Within DFT-r2SCAN, Cl_i at the HfSi2(010)/Si(001) interface (areal density 0.42 × 10¹⁴ cm⁻²) (remark: another sort of site lies lower; an idealized interface; this method failed its lab check) is found to have a shift of the electron barrier (doped less clean) of 0.00 eV. Within DFT-r2SCAN, Sb in place of Si at the interface of C49-TiSi2(131) on Si(111) (1.3×10¹⁴ per cm²) (remark: an idealized interface; this method failed its lab check) is found to have a shift of the electron barrier (doped less clean) of -0.15 eV.